DFT results

Crystal & Space group & Method & Largest persistent d-electron local moment in the paramagnet [μB] & Maximum instantaneous local moment of a d shell [μB] & Quasiparticle mass enhancement \\
\hline
PdNi$_{5}$ & P$\bar{6}$2m & PBEsol+DMFT & 0.403 & 1.044 & 2.494 \\